PrScS3 (space group Pnma) by r2SCAN (remark: 4f moments left out) -> magnetic moment 0.00 μB per formula unit
VZr2S3Se3 (space group R3) by r²SCAN+rVV10 (remark: another spin order may be lower) -> magnetic moment 1.04 μB per formula unit